Computed values

r²SCAN+rVV10 run on TlRe3Te4Cl2 in P-1 finished: net moment = 0.00 μB per formula unit
r²SCAN run on BaSr3Zr4O12 in P4/mmm finished: net moment = 0.00 μB per formula unit
r²SCAN run on CsYS2 in R-3m finished: net moment = 0.00 μB per formula unit
r²SCAN+rVV10 run on Ni2P2O7 in C2/m (remark: not the ground state) finished: net moment = 4.00 μB per formula unit
r²SCAN+rVV10 run on LuAgTe2 in P2/m finished: net moment = 0.00 μB per formula unit
r²SCAN run on Hf5C4N in R-3m finished: net moment = 0.00 μB per formula unit
r²SCAN+rVV10 run on ScInS2 in P63/mmc finished: net moment = 0.00 μB per formula unit
HISS run on Sc2CoIn in P4/mmm finished: net moment = 1.21 μB per formula unit